Calculated properties

Calculations on In4AsSb3 in C2/m with DFT (PBEsol) yield a volume of the conventional unit cell of 419.5 Å³ and a number of formula units Z of 2. Calculations on Pb2Zn2S3Te in Amm2 with AM05 yield a unit cell volume of 437.2 Å³, a number of formula units Z of 2 and a volume per atom of 27.33 Å³. Calculations on Rh6Ga2B in Fm-3m with DFT (r2SCAN) yield a volume of the conventional unit cell (Z = 4) of 479.2 Å³ and a volume per atom of 13.31 Å³. Calculations on Mn4VS5 in I4/m with r²SCAN+rVV10 yield a cell volume (20 atoms) of 335.4 Å³. Calculations on GdMgPt2 in Fm-3m with DFT (r2SCAN) yield a unit cell volume (Z = 4) of 305.3 Å³. Calculations on ordered Si0.5Ge0.5 in C2/m with DFT (PBEsol) yield a unit cell volume of 340.6 Å³ and a number of atoms in the cell of 16. Calculations on Mg3MnI8 in R-3m with r²SCAN+U+rVV10 yield a volume of the unit cell (hexagonal axes) of 1234 Å³ and a number of atoms in the cell of 36. With r²SCAN+rVV10, we obtain for CsLiInBr3 in P21/m a cell volume V (12 atoms) of 457.3 Å³. Calculations on tetragonal silicon disulfide in I-42d with DFT-LDA yield a conventional cell volume (Z = 4) of 249.3 Å³ and a volume per atom of 20.77 Å³. Calculations on CsKSn2I6 in P4/mmm with DFT (PBEsol) yield a volume of the conventional unit cell of 464.9 Å³ and a number of formula units Z of 1. Calculations on CaIrF6 in C2/m with DFT (r2SCAN) yield a unit cell volume of 265.3 Å³ and a number of formula units Z of 2. Calculations on Ag4HgGe2S7 in Cc with DFT (r2SCAN) yield a cell volume V of 1270 Å³ and a number of formula units Z of 4.